DFT results

With r2SCAN, we obtain for O6Sc4Sr in Cmcm a unit cell volume of 530.2 Å³ and a number of atoms in the cell of 44.
With PBEsol, we obtain for Ge2Ni2Pt4Si in Amm2 a unit cell volume of 251.0 Å³ and a number of atoms in the cell of 18.
Calculations on UB2 in P6/mmm with revTPSS yield a unit cell volume of 32.19 Å³ and a number of atoms in the cell of 3.
With PET-OMAD-S (machine-learned potential), we obtain for L12 TiZn3 in Pm-3m a unit cell volume of 57.24 Å³ and a number of atoms in the cell of 4.
With r2SCAN, we obtain for Co2CuTi2 in P4/mbm a unit cell volume (Z = 2) of 129.5 Å³.
With LDA, we obtain for Hf2GeAs3 in P-4m2 a unit cell volume of 106.6 Å³, a number of formula units Z of 1 and a volume per atom of 17.77 Å³.
With r2SCAN, we obtain for Ga2RuO5 in P2/m a unit cell volume (Z = 4) of 355.8 Å³ and a volume per atom of 11.12 Å³.
With r2SCAN, we obtain for HNSc2 in P3m1 a unit cell volume of 48.56 Å³ and a number of atoms in the cell of 4.
With LDA, we obtain for Ba2Fe3LaO9 in P-3m1 a unit cell volume of 168.5 Å³ and a number of atoms in the cell of 15.
Calculations on NbPt6Zn in P4/mmm with SevenNet-0 (machine-learned potential) yield a unit cell volume of 125.8 Å³, a number of formula units Z of 1 and a volume per atom of 15.72 Å³.
Calculations on ordered Ga0.625Al0.375Sb0.75As0.25 in Cm with PBEsol yield a unit cell volume (32 atoms) of 867.0 Å³ and a volume per atom of 27.09 Å³.
With PBE0, we obtain for tetragonal BaO2 in I4/mmm a unit cell volume of 99.18 Å³ and a number of formula units Z of 2.
With SevenNet-0 (machine-learned potential), we obtain for NaAg4Sb2 in R-3m a unit cell volume (hexagonal axes, Z = 3) of 478.9 Å³.
With r2SCAN+rVV10, we obtain for NbCo2 in I4/mmm a unit cell volume of 79.68 Å³ and a number of atoms in the cell of 6.
Calculations on CrNTi3 in Pm-3m with r2SCAN yield a unit cell volume (5 atoms) of 70.50 Å³ and a volume per atom of 14.10 Å³.
With LDA, we obtain for TiPtHg in P4/nmm a unit cell volume of 100.8 Å³ and a number of formula units Z of 2.